Simulation summary

With DFT (r2SCAN), we obtain for intermetallic Ni₂Au₂In (Imma) an average interband dielectric loss factor ε″ over the 800–2500 nm band of 33.
With r2SCAN+U+rVV10 shifted to the HSE06 gap, we obtain for AgMnBr₃ (silver manganese bromide) (C2/m) a n(0) of 2.02, an ε_inf of 4.06, a 589 nm refractive index of 2.07, an optical anisotropy Δn in the long-wavelength limit of 0.054, a refractive-index anisotropy at 589 nm of 0.061 and a V-number of 24.
Calculations on L12 TaCo₃ (Pm-3m) (+1.6% (111) biaxial strain) with DFT (r2SCAN) yield a softest optical mode frequency at q = 0 (negative if unstable) of 166.5 cm^-1.
With r2SCAN+rVV10, we obtain for C₁₃H₁₅NO₆ (P-1) a hole effective mass along the a axis of 2.1 mₑ.